Computed values

Ni2MnIn [Fm-3m]
functional: PBEsol+DMFT at 600 K with a fixed double counting
DMFT magnetic-ion character of the band-edge states (lesser of the two edge values, 0 if there is no gap or a broad band defines it): 0.00 %

Mn3Ti3GeSi2 [P-6]
functional: r2SCAN+DMFT at 600 K with a fixed double counting
DMFT magnetic-ion character of the band-edge states (lesser of the two edge values, 0 if there is no gap or a broad band defines it): 0.00 %